Simulation summary

formula	space group	functional	number of electrons in occupied 5p states per Ba atom	Ba 5p-band center vs. VBM (occupied states) [eV]	number of electrons in occupied 5d states per La atom	number of electrons in occupied 4f states per La atom	La 4f-band center vs. VBM (occupied states) [eV]	number of electrons in occupied 5s states per Sb atom
BaLaSb2Te6	P2_1/c, monoclinic	r2SCAN+rVV10	6.0	-13.91	1.9	0.2	-1.75	1.9